First-principles data

crystal, space group, system, theory, calculated bandgap [eV]
Fe2RuIr6, P-1, -, HSE, 0.00
Be2HgZnTeSe3, Cm, under biaxial strain of -1.6% in the (001) plane, r²SCAN, 1.01
Co2InGe, Fm-3m, -, r2SCAN+SOC, 0.00
europium(II) fluoride (EuF2), Fm-3m, -, HSE, 2.45